Computed values

Compound; Symmetry; Method; Remark; Formation energy referenced to the P4/mmm phases of LaAgIn₅ and LaAgMg₅ [meV/atom]
Ag1 In1 La1 Mg4; P4/mmm, No. 123; PET-OMAD-S (machine-learned potential); doubtful: the cell and its end members may not have kept one structure; -104.7